YZr2Pt2Rh (I4mm)
functional: PBEsol
volume of the unit cell (24 atoms): 452.4 Å³

CeAsTe (Pnma)
functional: PBE
volume of the unit cell (12 atoms): 330.2 Å³
volume per atom: 27.52 Å³

Zn₃Cd₂In₂S₈ (F222)
functional: r2SCAN+SOC
volume of the unit cell (Z = 4): 1389 Å³

K₂C₂O₅ (P1)
functional: r²SCAN
volume of the unit cell: 141.8 Å³
number of atoms in the cell: 9

RbCsO (F-43m)
functional: LAK
volume of the unit cell (12 atoms): 348.8 Å³
volume per atom: 29.07 Å³

Ti5Nb2Mn9Zn2 (P1)
functional: r²SCAN
volume of the unit cell (Z = 1): 268.6 Å³
volume per atom: 14.92 Å³

Ti₆AlSiC₄ (P-6m2)
functional: PET-OMat-S (machine-learned potential)
volume of the unit cell: 149.3 Å³
number of formula units Z: 1

RhPt₆Ag₃ (P3m1)
functional: PBEsol
volume of the unit cell: 152.9 Å³
number of formula units Z: 1

KRbBi₂S₄ (C2)
functional: HSE06
volume of the unit cell: 522.8 Å³
number of formula units Z: 2

Cs₂KFe₂O₄ (Cc)
functional: PBE+U
volume of the unit cell: 692.6 Å³
number of formula units Z: 4
volume per atom: 19.24 Å³

CaLaCu₂Ge₄ (Amm2)
functional: PBEsol
volume of the unit cell: 306.1 Å³
number of formula units Z: 2

LiAgMnS₂ (I2₁2₁2₁)
functional: BEEF-vdW
volume of the unit cell: 396.8 Å³
number of formula units Z: 4